Computed values

crystal, space group, method, result
CsKAgF6 (cesium potassium silver fluoride), C2, r2SCAN meta-GGA, ΔE_hull 56 meV/atom; atomization energy per atom 3.04 eV per atom; crystallographic density D_x 3.22 g/cm^3
K3EuGe2O7, P63/mmc, r2SCAN meta-GGA, ΔE_hull 0.0 meV/atom; atomization energy per atom 4.68 eV per atom; crystallographic density D_x 3.78 g/cm^3
Ba11GaSb9 (barium gallium antimonide), Iba2, r2SCAN+rVV10, ΔE_hull 7 meV/atom; atomization energy per atom 3.76 eV per atom; crystallographic density D_x 5.44 g/cm^3; E_form (SOC) -1.255 eV per atom
K4LiPu3O12, Im-3m, r2SCAN meta-GGA, ΔE_hull 0.0 meV/atom; atomization energy per atom 4.93 eV per atom; crystallographic density D_x 5.96 g/cm^3; E_form (SOC) -2.565 eV per atom